DFT results

r2SCAN predicts that rock-salt LaS has a unit cell volume (Z = 4) of 204.2 Å³.
PBEsol gives chalcopyrite AsGa2P a unit cell volume of 341.2 Å³ and a number of formula units Z of 4.
PET-OMAD-S (machine-learned potential) gives Ge3C (space group R3m) a unit cell volume (hexagonal axes, 12 atoms) of 202.8 Å³.
r²SCAN+D3(BJ) gives BS (space group P-3m1) a unit cell volume (Z = 2) of 55.13 Å³.